formula	space group	theory	reflectivity (450 nm) [%]	reflectivity (550 nm) [%]	reflectivity (633 nm) [%]	reflectivity (650 nm) [%]
scandium germanide Sc₂Ge₅	Pmmn	r2SCAN	56	59	65	65
TaV₂Mo₆ intermetallic	P-1	r2SCAN	57	59	61	61
SrPdAl intermetallic	Pbcm	r2SCAN	55	60	60	60
Pt₉AgIn₂ intermetallic	P4/mmm	r2SCAN	59	66	67	66
zirconium iridium silicide ZrIrSi	P-62m	r2SCAN	47	52	51	51
Mg₆AgIn₅ intermetallic	Cmmm	r2SCAN	83	83	78	77
TiNiGa intermetallic	P6₃/mmc	r2SCAN	53	54	54	55
La₂RuZn₁₆ intermetallic	R3m	r2SCAN	59	64	65	65
La4SiBiSe2	P2/m	r2SCAN+rVV10	34	31	30	30
CaCu₂Al₂ intermetallic	I4/mmm	r2SCAN	56	77	77	76
Hf₂TiZn₅ intermetallic	I4/mmm	r2SCAN	51	52	58	58
Ba4PtAg3	Pmm2	r2SCAN	43	42	48	49
magnesium iridium boride MgIrB₄	Pbam	r2SCAN	35	39	38	37
calcium silver zinc germanide Ca₂AgZn₃Ge₄	P-4m2	r2SCAN	50	46	53	54
ScIrPtZn intermetallic	Pmmm	r2SCAN	57	55	60	60
Li₄Cd intermetallic	C2/m	r2SCAN	49	87	89	89
ruthenium iridium oxide Ru₃IrO₈	Immm	r2SCAN	21	26	46	47
Hf₃GeC₂	P6₃/mmc	r2SCAN	49	54	54	54
barium bismuth magnesium oxide Ba₂BiMgO₆	Fm-3m	r2SCAN	11	10	6	6
Ca2LaSn	P4/mmm	r2SCAN	46	48	47	47
RhZn₂Ga intermetallic	P6₃/mmc	r2SCAN	47	42	49	51
copper palladium selenide Cu₂PdSe₄	Imma	r2SCAN	52	58	57	57
barium copper silver arsenide BaCuAgAs₂	I-4m2	r2SCAN	41	45	48	49
Y₂AgBi₄ intermetallic	P-4m2	r2SCAN+rVV10	51	46	46	48
La2CuN2F2	I4/mmm	r2SCAN	13	12	20	22
barium titanium telluride BaTiTe₃	P6₃/mmc	r2SCAN+rVV10	32	30	30	30
calcium hafnium zinc antimonide CaHfZnSb₃	P2₁/m	r2SCAN+rVV10	43	42	42	42
TcBe₈Al₃ intermetallic	P3m1	r2SCAN	58	56	53	54
Ir₃GaAl₂ intermetallic	P4/mmm	r2SCAN	41	43	47	48
LaNiAu₂ intermetallic	Cmcm	r2SCAN	45	53	55	54
CrFePt₂ intermetallic	I-4m2	r2SCAN	58	60	62	63
Sc₆Rh₇Al₁₆ intermetallic	Fm-3m	r2SCAN	43	46	45	47